| crystal | symmetry | case | theory | result |
|---|---|---|---|---|
| Co6Pd3C | Fmmm, No. 69 | double counting: fixed, bands: r2scan, kelvin: 600 | r2SCAN+DMFT at 600 K with a fixed double counting | magnetic-ion character at the poorer band edge in DMFT, set to 0 if gapless or if a wide band determines the gap 0.00 % |
| ZrZn/ZnO(0001) stack | - | - | DFT-r2SCAN | interfacial energy -1.93 J/m2 |